1. BaAg2Sn3 (P6/mmm): r2SCAN (remark: metallic, and in good metals electrons carry most of the heat) bulk-to-shear modulus ratio 3.55, longitudinal sound velocity 3.15 km s⁻¹, speed of sound (transverse waves) 1.42 km s⁻¹, average sound speed v_avg 1.61 km s⁻¹, T_Debye 159 K, minimum lattice contribution to the thermal conductivity 0.37 W/m-K
2. tetragonal Al9Ni2Ca (I4_1/amd, no. 141): r2SCAN enthalpy of formation -0.34 eV atom⁻¹
3. rhombohedral Be6CdS7 (R3m, no. 160): r2SCAN lowest optical-branch frequency at the BZ center (negative for an imaginary mode) 44.42 cm-1
4. trigonal Zn2MgN2 (P-3m1, no. 164), Fe_Mg, reservoirs: phases into which the host would decompose: r2SCAN with HSE06 band edges (remark: further charges may be stable) formation energy E_f of the defect with charge 0 for a Fermi level at the top of the valence band 1.45 eV, formation energy E_f of the defect with charge -1 for a Fermi level at the top of the valence band 3.87 eV
5. monoclinic PuInK2Cl6 (P2_1/c, no. 14): r2SCAN+U absolute local spin moment on Pu including SOC 4.55 Bohr magnetons, total m_s (with SOC) 4.85 μB per formula unit
6. Zr3PtC (Cmcm): r2SCAN energy width ΔE of the hyperbolic window 0.00 eV, mean imaginary dielectric constant ε₂ due to interband transitions at wavelengths of 800 to 2500 nm 39
7. rhombohedral CuNi2Ba (R-3m, no. 166): r2SCAN R(450 nm) 48 %, R(550 nm) 53 %, R(633 nm) 57 %, R(650 nm) 58 %
8. monoclinic Ga7Zr3 (C2/m, no. 12): r2SCAN elastic tensor component C46 -0.5 GPa
9. orthorhombic NbSr2O3N (Cmcm, no. 63): r2SCAN average volume per atom 14.8 Å^3/atom
10. TiTa8 (I4/mmm), (100) surface, 19.6 Å film: HSE06 vacuum work function 3.81 eV
11. Ta3Nb4Rh (P4/mmm): r2SCAN D(E_F) 0.97 per eV per atom
12. hexagonal AlHfSc (P6_3/mmc, no. 194): r2SCAN worst-axis resistivity scaling figure of merit ρ_0 × λ 22.6 ×10⁻¹⁶ Ω m²
13. β-GeS2 (P21/c), electrons: r2SCAN + spin-orbit coupling Seebeck coefficient at 300 K and a carrier concentration of 1e+18 cm⁻³ -551 μV K⁻¹, Seebeck coefficient at 300 K and a carrier concentration of 1e+19 cm⁻³ -354 μV K⁻¹, Seebeck coefficient at 300 K and a carrier concentration of 1e+20 cm⁻³ -163 μV K⁻¹, Seebeck coefficient at 300 K and a carrier concentration of 1e+21 cm⁻³ -9 μV K⁻¹
14. VFeAs2 (Pmc21): optB86b-vdW net magnetic moment μ 0.44 μ_B/atom
15. tetragonal Ni2YP2 (P4/nmm, no. 129): LDA enthalpy of formation -1.14 eV atom⁻¹
16. Rh2InGa2 (P4/mbm): r2SCAN R(450 nm) 50 %, R(550 nm) 50 %, R(633 nm) 51 %, R(650 nm) 51 %
17. monoclinic NiNb2Ge (P2_1/m, no. 11): r2SCAN local magnetic moment on Ni 0.24 Bohr magnetons
18. orthorhombic NiNaRbAs2 (Cmcm, no. 63): HSE06 calculated E_g^dir 1.51 eV, calculated band gap with SOC 1.42 eV
19. monoclinic Cs6Br5 (C2/m, no. 12): r2SCAN+rVV10 number of electrons outside the atoms per formula unit 0.40
20. monoclinic InSb2S4F (C2/m, no. 12): r2SCAN + spin-orbit coupling largest principal value of the undoped σ/τ tensor at 900 K 0.0014 ×10¹⁸ per Ω m s, undoped σ/τ along the second-best conducting axis at 900 K 0.0013 ×10¹⁸ per Ω m s, σ_3/τ (undoped, 900 K) 0.00065 ×10¹⁸ per Ω m s
21. P2O5-doped Al2O3 glass (22 mol% P2O5): r2SCAN+rVV10 (remark: a learned potential made the glass) volumetric mass density 2.892 g/cm³, E-modulus 113.469 GPa, ⟨CN_cation⟩ 4.367, mean nearest-neighbour bond distance 1.744 Å, formation energy -3.012 eV atom⁻¹
22. monoclinic NaFeCmWO6 (P2_1, no. 4): r2SCAN+U energy above the ground-state hull 0.0 meV atom⁻¹, ρ_calc 8.37 g/cm³, net magnetisation 0.00 μB per formula unit
23. orthorhombic Ni10ZrLa (Pmmm, no. 47): r2SCAN bulk elastic modulus 168 GPa
24. Al(100) [Fm-3m]/MgGeAs2(110) [I-42d] interface: r2SCAN+rVV10 shortest nearest-neighbour distance across the interface 2.44 Å, interfacial dipole shift -0.18 eV